We ran r2SCAN+rVV10 with HSE06 band edges on AlAs(111)B covered by AlP(111)A, fit 4 (remark: not checked against measurements) and found that its valence-band offset (film minus the substrate) is -0.72 eV and its conduction-band offset (film minus the substrate) is -0.44 eV.

When KLaS₂(0001) covered by MgTiO₃(0001) is calculated with r2SCAN+rVV10 with HSE06 band edges, the valence-band offset (film minus the substrate) is -1.26 eV and the conduction-band offset (film minus the substrate) is 0.56 eV.

When cubic CuI(100) covered by CdSnAs₂(100), fit 2 is calculated with r2SCAN+rVV10 with dielectric-dependent hybrid r2SCAN band edges (remark: not checked against measurements), the valence-band offset (film minus the substrate) is 0.85 eV and the conduction-band offset (film minus the substrate) is -1.89 eV.

When SrAu₂O₄(110) covered by MnO₂(101) is calculated with r2SCAN+rVV10 with HSE06 band edges, the valence-band offset (film minus the substrate) is -0.03 eV and the conduction-band offset (film minus the substrate) is -1.38 eV.